First-principles data

- tetragonal Na2TlInTe4 (I-4, no. 82): DFT-HSE06 volume of the conventional unit cell 632.0 Å³, number of formula units Z 2, volume per atom 39.50 Å³